Calculated properties

formula & symmetry & method & result \\
\hline
SiHCl3 & Pnma, orthorhombic & r²SCAN+rVV10 & density 1.89 g/cm^3; decomposition energy ΔEd (compound minus competing phases) -11 meV per atom; cohesive energy per atom 3.36 eV atom⁻¹ \\
Pd2Bi2Sb & R3m, rhombohedral & DFT (r2SCAN) & density 10.11 g/cm^3; decomposition energy ΔEd (compound minus competing phases) 38 meV per atom; cohesive energy per atom 3.32 eV atom⁻¹; N(EF) 0.35 per eV per atom \\